First-principles data

NiFe (space group I41/amd) | DFT-r2SCAN | volume of the unit cell 90.19 Å³ | number of formula units Z 4 | volume per atom 11.27 Å³
K₂TaNbO₆ (space group Cm) | DFT-PBEsol | volume of the conventional unit cell 254.8 Å³ | number of formula units Z 2 | volume per atom 12.74 Å³
Y₂Hf₂O₅Se₂ (space group I4/mmm) | DFT-r2SCAN | unit-cell volume (Z = 2) 378.8 Å³ | volume per atom 17.22 Å³
FeCo₂Al (space group P4/mmm) | DFT-r2SCAN | cell volume 45.36 Å³ | number of formula units Z 1
AuCuHgI₄ (space group P222) | MACE-MPA-0 (machine-learned potential) | unit cell volume (7 atoms) 263.1 Å³
MoCu₆Al (space group P4/mmm) | HISS | unit cell volume (8 atoms) 102.0 Å³
CdSnSi₂O₆ (space group C2/c) | MACE-MPA-0 (machine-learned potential) | volume of the unit cell (Z = 4) 533.9 Å³
LaYO₃ (space group C2/m) | DFT-r2SCAN | volume of the conventional unit cell (20 atoms) 301.0 Å³
Al₃C₂N₃ (space group Cm) | DFT-PBE | cell volume (16 atoms) 165.4 Å³
Hf₃CN₂ (space group P3̄m1) | DFT-PBEsol | cell volume V 70.11 Å³ | number of atoms in the cell 6 | volume per atom 11.68 Å³
Co₂TaAl₃ (space group Cmmm) | OFR2 | conventional cell volume 159.4 Å³ | number of formula units Z 2
2H-NbSe₂ | HSE06+D3(BJ) | volume of the conventional unit cell 123.4 Å³ | number of formula units Z 2
BaLaCu₃ (space group R3̄m) | DFT-r2SCAN | conventional cell volume (hexagonal axes, Z = 6) 791.4 Å³
PS₂ (space group C2) | DFT (LDA) (remark: doubtful: it relaxed to a cell whose proportions differ from the given one's by over 8%) | unit-cell volume 473.4 Å³ | number of atoms in the cell 24
TiInP₂ (space group P4/mmm) | rVV10 | volume of the unit cell (Z = 1) 76.65 Å³
Ti₄NbN₃ (space group P6₃/mmc) | DFT-r2SCAN | unit cell volume (16 atoms) 186.6 Å³